- amorphous Hf–O (33.3 at.% Hf and 66.7 at.% O), hydrogen interstitial, site-averaged: r2SCAN (remark: the same calculation in HSE06 failed its lab check; a learned potential made the glass) (+1/0) defect level above the top of the valence band 4.07 eV, (0/-1) defect level above the top of the valence band 1.68 eV, (+1/-1) defect level above the top of the valence band 2.88 eV
- BaLaFeTiO6 (space group Pma2), ion: O, by: vacancy, directions: 1: HSE06 (on a learned potential's structures, which DFT didn't relax again where its forces were small, with any size correction from that potential's own relaxations, and in HSE06's lattice) (remark: here with no correction for the supercell's size) O vacancy migration barrier along the lowest-energy path (HSE06) 0.58 eV